DFT results

According to DFT (r2SCAN), MnPd4In3 [#123] has an avg. Bader vol. (Mn) of 12.1 Å3, an avg. Bader vol. (Pd) of 18.6 Å3 and an avg. Bader vol. (In) of 16.1 Å3.

At the DFT (r2SCAN) level, Zr2MnAl3 [#194] shows a net magnetization of 0.0 μB/atom.

According to DFT (r2SCAN), CuMgBeAlS4 [P21/c] has a net magnetization of 0.0 μB/atom.

According to r2SCAN+U, Li4Ni3Ti3Sb2O16 [#5] has a volume of 11 Å3/atom.

At the Boltzmann equation in r2SCAN+U level, MnTeO3 [#62] shows a κC/(κP + κC) at T = 300 K (r2SCAN+U phonon BTE) of 18.94 % and a mean relative phonon linewidth at 300 K (r2SCAN+U) of 4.3 %.

At the r2SCAN+rVV10 level, K2H(CN) [#160] shows a heat of formation of -0.3 eV/atom.

According to DFT (r2SCAN), 193Ir Mössbauer spectroscopy of MgIr4Zn2Ge [#123] has an isomeric shift of iridium referred to Ir metal of -1.04 mm/s.

At the r2SCAN+rVV10 level, Cs3Y2I9 [#194] (remark: has imaginary modes) shows a highest lattice vibrational frequency of 204 1/cm and a highest long-wavelength LO phonon frequency ωLO of 203 1/cm.

According to DFT (r2SCAN), a dilute Cu dopant in Zr2Mo3C5 [#194] has a solution enthalpy ΔH_sol of copper of 1.56 eV, a heat of solution of copper at its solubility limit of 1.56 eV, a change in crystal volume on incorporating a single copper impurity of 8.9 Å3 and an enthalpy of solution at saturation relative to that from the pure element of 0.00 eV.

At the DFT (r2SCAN) level, Hf2TiN2 [#12] shows a volume of 13 Å3/atom.

At the PET-OMat-S (machine-learned potential) level, Co5Ni3 [#65] (ε = +2.25% along [100], all other strain components zero) shows a strain energy of 4.181 meV per atom and a tension-positive uniaxial stress of 5.474 GPa.

According to DFT (r2SCAN), Ag3VO4 [#15] has an energy separation ΔE to the next valence band of 0.37 eV.

At the DFT (r2SCAN) level, Ag2Au8In [#12] shows a density of states at the Fermi energy of 0.27 per eV per atom.

At the r2SCAN+rVV10 with HSE06 band edges level, Ca2SiO4 (100) with a MgCN2 (01-12) overlayer shows a VBM of the film relative to the substrate of 1.60 eV and a CBM of the film relative to the substrate of 0.700 eV.

According to DFT (r2SCAN), YAgSi [P21/m] has an Ag–Si nearest-neighbor distance of 2.64 Å and an Y–Si nearest-neighbor distance of 2.92 Å.

According to r2SCAN with HSE06 band edges, the palladium interstitial (Pd_i) in monoclinic HfO2 [#14] has a luminescence band width at 300 K for capture of a hole by the defect with charge +1 of 0.71 eV.

At the r2SCAN+rVV10 level, Ba5BiAs2 [#140] shows a density of states at the Fermi energy of 0.048 per eV per atom.

According to Boltzmann equation in r2SCAN+U, ZnV4(PO4)6 [P-1] has a κC/(κP + κC) at T = 300 K (r2SCAN+U phonon BTE) of 20.72 % and an average frequency-normalised phonon broadening at 300 K from r2SCAN+U Boltzmann transport calculations of 2.38 %.

According to DFT (r2SCAN), Ba3InRhO6 [#167] (calculated at 600 K) has a grain-interior phonon thermal conductivity parallel to a at 100 nm grain size of 1.9 W m-1 K-1, a lattice thermal conductivity κL of an individual 100 nm crystallite along the b axis of 1.9 W m-1 K-1 and a lattice thermal conductivity along the c axis within a single 100 nm grain of 3.5 W m-1 K-1.

According to MACE-MPA-0 (machine-learned potential), FePb2 [#136] (remark: not the ground state) has a lowest zone-centre optic mode frequency (negative when imaginary) of 27.86 1/cm.

According to hybrid DFT (HSE06), NaHgBiBr3Cl3 [#1] has a calculated minimum direct band gap of 4.167 eV.

According to DFT (r2SCAN), ScNi2As2 [#129] has a reflectance (λ = 450 nm) of 46 %, a reflectance (λ = 550 nm) of 52 %, a reflectance (λ = 633 nm) of 60 % and a reflectance (λ = 650 nm) of 60 %.

At the DFT (r2SCAN) level, V5Ru6As [Immm] shows a mean atoms-in-molecules (AIM) charge on V of 1.08 e, a mean atoms-in-molecules (AIM) charge on Ru of -0.87 e and a mean atoms-in-molecules (AIM) charge on As of -0.19 e.

At the DFT (r2SCAN) level, VRh [P4/mmm] shows an elastic constant C11 of 438 GPa, an elastic constant C12 of 130 GPa, an elastic constant C13 of 189 GPa, an elastic constant C33 of 394 GPa, an elastic constant C44 of 123 GPa and an elastic constant C66 of 43.3 GPa.